Crystal  Space group  Theory  Density [g/cm³]  Energy above competing phases [meV/atom]  Cohesive energy [eV/atom]  States at Fermi level [per eV per atom]
Hg₃AgLi₅Sb₄  P4̄3m  r2SCAN+rVV10  7.21  57  2.22  0.02